Simulation summary

Mn5CrO12 (space group C2/m) by r2SCAN+U+rVV10 → energy above hull 104 meV/atom, density 4.58 g/cm³